Computed values

Cu2GaBSe4 in I-4; HSE06 with spin-orbit coupling where it matters, at 300 K; hole density-of-states effective mass (HSE06): 0.78 m_e
tetragonal ZnAl2GeN4 in #121; HSE06 with spin-orbit coupling where it matters, at 300 K; hole density-of-states effective mass (HSE06): 3.10 m_e
monoclinic AgZn2O(BO3) in #14, carriers: holes; HSE06 with spin-orbit coupling where it matters, at 300 K; hole density-of-states effective mass (HSE06): 6.92 m_e